First-principles data

At the DFT (PBE) level, Li4Zn4AsP3 [P-43m] shows a unit cell volume of 195.6 Å³, a number of formula units Z of 1 and a volume per atom of 16.30 Å³.